Ti2Co3Al in #123, -2.25% biaxial strain in the (001) plane, other dimensions held
functional: DFT-PBEsol
mean in-plane stress (negative in compression): -9.384 GPa

Pb5CdSe3Te3 in P3m1, -4.5% biaxial strain in the (11-20) plane
functional: DFT-PBEsol
mean in-plane stress (negative in compression): -4.403 GPa